Formula & Space group & Theory & Average volume per atom [Å3/atom] \\
\hline
Ca₂Se₅W & C2 & r²SCAN & 30.0 \\
AlC₂Nb₃ & P6₃/mmc & GGA-PBEsol & 13.2 \\
As₄Ni₅ & C2/m & r²SCAN & 14.4 \\
Cu₂GaSc₃ & P4/mmm & r²SCAN & 17.6 \\